MACE-MPA-0 (machine-learned potential) predicts that monoclinic KSeBiS (#8) (remark: doubtful: this method may have relaxed the cell to another structure than the given one) has a unit cell volume of 281.2 Å³ and a number of atoms in the cell of 8.

MACE-MPA-0 (machine-learned potential) predicts that TiO$_{2}$-II has a unit cell volume of 126.8 Å³, a number of formula units Z of 4 and a volume per atom of 10.57 Å³.

revPBE0 gives tetragonal CuAuCdSiTe$_{4}$ (#82) a volume of the conventional unit cell of 480.7 Å³, a number of formula units Z of 2 and a volume per atom of 30.04 Å³.

r2SCAN+U gives orthorhombic FeTi$_{2}$TaO$_{8}$ (#51) a unit-cell volume of 288.5 Å³ and a number of atoms in the cell of 24.

DFT (r2SCAN) predicts that K8Ni2Se2Cl7 (I4/mmm) has a cell volume V of 954.9 Å³, a number of formula units Z of 2 and a volume per atom of 25.13 Å³.

DFT (PBEsol) gives LaGe2TaO8 (I-4m2) a unit-cell volume of 302.5 Å³ and a number of formula units Z of 2.

HSE03 predicts that CsCl-type PtAl has a unit cell volume (2 atoms) of 28.85 Å³ and a volume per atom of 14.42 Å³.

r2SCAN+rVV10 predicts that monoclinic C$_{18}$H$_{22}$Cl$_{4}$N$_{10}$O$_{3}$Re$_{2}$ (#12) has a volume of the unit cell (Z = 2) of 1348 Å³ and a volume per atom of 11.42 Å³.